DFT results

When MnRh6Sn in P4/mmm is calculated with DFT (r2SCAN), the main component Vzz of the EFG tensor at Mn is 0.51 ×10²¹ V/m², the ηQ(Mn) is 0.29, the absolute value of the nuclear quadrupole coupling constant of manganese is 4.04 MHz, the highest Mn NQR frequency is 1.19 MHz, the main component Vzz of the EFG tensor at Sn is 0.38 ×10²¹ V/m² and the ηQ(Sn) is 0.95.
When LiCa2ScTe4 in P2/m is calculated with r²SCAN+rVV10, the E_form is -1.60 eV per atom.
We ran DFT (r2SCAN) on migration of the boron interstitial in Ru and found that its E_mig along [0 0 1] is 1.75 eV and its upper bound on the 3D migration barrier is 1.87 eV.
When interstitial O in Li2ScIO6 in R3 (in equilibrium with the phases into which the crystal would decompose) is calculated with r²SCAN with HSE06 band edges, the formation energy E_f of the defect with charge 0 for a Fermi level at the top of the valence band is 2.53 eV, the formation energy E_f of the defect with charge -1 for a Fermi level at the top of the valence band is 6.39 eV and the formation energy E_f of the defect with charge -2 for a Fermi level at the top of the valence band is 9.51 eV.
We ran DFT (r2SCAN) on Sr2PtTiO6 in P21/c (at T = 600 K) and found that its ω at 50% κph accumulation (100 nm grains) is 84 cm^-1 and its ω at 90% κph accumulation (100 nm grains) is 321 cm^-1.
We ran r²SCAN+rVV10 on CaHI in P4/nmm and found that its E_form is -1.30 eV per atom.
When selenium incorporated on the sulfur sublattice (5-fold site) in In3S4 in P-1 (1/20 substitution) is calculated with hybrid DFT (HSE06), the density of states within about 0.4 eV of the Fermi energy is 0.149 states/eV per atom.
When p-type conduction in ordered Mg0.75Zn0.25Te in P-43m is calculated with HSE06 + spin-orbit coupling, the (PF/τ)_max (300 K) is 7.4 ×10¹⁰ W/(m K² s), the (PF/τ)_max (600 K) is 22 ×10¹⁰ W/(m K² s) and the (PF/τ)_max (900 K) is 40 ×10¹⁰ W/(m K² s).
When Ba2Ag3US6 in C2/m is calculated with hybrid DFT (HSE06), the calculated smallest valence-to-conduction band separation at the same k-point is 2.06 eV.
We ran PBE0 on hafnium incorporated on the aluminum sublattice complexed with zirconium incorporated on the aluminum sublattice in AlN (remark: at or just beyond a band edge in HSE06) and found that its (2-/-) thermodynamic transition level above the valence band edge is 5.99 eV and its (2-/-) thermodynamic transition level below the conduction band edge is 0.34 eV.
We ran PBEsol+DMFT on ZnTiIrGa in F-43m and found that its long-time d-shell moment in the paramagnet (maximum over sites) is 0.030 μB and its maximum instantaneous local moment of a d shell is 1.607 μB.
We ran r²SCAN+rVV10 on a-Zr0.56Hf0.44Ox (remark: a learned potential made the glass) and found that its glass-limit thermal conductivity at 300 K from Cahill's formula is 0.99 W/m-K, its high-temperature amorphous limit of thermal conductivity (Cahill–Pohl) is 1.1 W/m-K, its longitudinal sound velocity is 5.33 km/s and its shear wave velocity is 2.71 km/s.
When Zr2Ti4Zn3C3 in C2/c is calculated with DFT (r2SCAN), the main component Vzz of the EFG tensor at Zr is 6.37 ×10²¹ V/m², the ηQ(Zr) is 0.04, the absolute value of the nuclear quadrupole coupling constant of zirconium is 27.1 MHz and the highest Zr NQR frequency is 8.13 MHz.
We ran DFT (r2SCAN) on Ba2SrSc2O6 in I4/mmm and found that its G-modulus is 52.9 GPa, its Young's modulus (Y) is 136 GPa, its Poisson's ratio ν is 0.29, its ρ_calc is 5.18 g/cm3, its bulk modulus of elasticity is 105 GPa and its Ranganathan–Ostoja-Starzewski anisotropy index is 0.61.
We ran DFT (r2SCAN) on Cu3In in Pmmn and found that its bare intraband plasma frequency ħω_p is 8.25 eV, its minimum unscreened plasma energy over polarizations is 7.78 eV, its lowest plasmon energy ħω_pl is 12.10 eV, its localized surface plasmon resonance quality factor −ε1/ε2 at 633 nm is 3.7, its solar absorptivity of the opaque material is 21 % and its visible transmittance T_vis at a film thickness of 10 nm is 58 %.
When Sr5Ir2Ga5 in C2/m is calculated with DFT (r2SCAN), the D(EF) with spin-orbit interaction is 0.69 per eV per atom.
We ran r²SCAN+rVV10 on Ba2PdSb2 in C2/m and found that its unscreened plasma frequency is 1.97 eV, its rms Fermi velocity ⟨v_F²⟩^(1/2) is 3.23 ×10⁵ m/s, its ρ0λ product is 46.8 ×10⁻¹⁶ Ω m², its minimum plasma frequency is 0.94 eV, its plasma frequency along the direction where it is highest is 2.99 eV and its ρλ along the most favorable axis is 24.2 ×10⁻¹⁶ Ω m².
We ran DFT (r2SCAN) on MoPt2Ge2Si in Pmc21 and found that its NN Pt–Si separation is 2.45 angstrom, its NN Pt–Ge separation is 2.47 angstrom and its NN Mo–Ge separation is 2.58 angstrom.
We ran strained cells' levels (r²SCAN, without spin-orbit coupling) on Cu2ZnSiTeS3 in Cm and found that its valence-band deformation potential is 1.8 eV.
When a cubic GaAs(110)/perovskite NdScO3(100) heterostructure is calculated with r²SCAN+rVV10 with HSE06 band edges (remark: 4f levels left out), the VBM of GaAs relative to NdScO3 is 3.04 eV and the CBM of GaAs relative to NdScO3 is -1.77 eV.
We ran r²SCAN with HSE06 band edges on antisite germanium on the zinc sublattice in stannite-type Cu2ZnGeSe4 (remark: further charges may be stable) and found that its number of unpaired electrons in the +2 charge state is 0.00, its number of unpaired electrons in the +1 charge state is 1 and its number of unpaired electrons in the 0 charge state is 0.00.
When Na2ThTeO6 in R-3 is calculated with DFT (r2SCAN), the hole effective mass in the ab plane is 1.9 mₑ and the mh* along c is 1.6 mₑ.
We ran r²SCAN+U shifted to the HSE06 gap on NiCr3P6Te2O24 in P1 and found that its calculated blueshift of the absorption onset from the bandgap is 0.56 eV, its direct absorption edge (α = 10 μm⁻¹) is 2.96 eV, its direct absorption coefficient at 589 nm is 0.00 per μm and its ideal solar cell efficiency for a 0.5 μm thick absorber with direct absorption only is 4.8 %.
We ran hybrid DFT (HSE06) on PbZrO3 in Amm2 and found that its high-frequency dielectric constant is 5.16, its optical refractive index is 2.27, its optical birefringence is 0.074, its sub-bandgap reflectance is 0.151 and its electronic polarizability is 10.2 Å³ per formula unit. As measured, PbZrO3 (Pbam) has an electronic permittivity of 4.8 and a refractive index of 2.16 (at 589 nm, least principal value).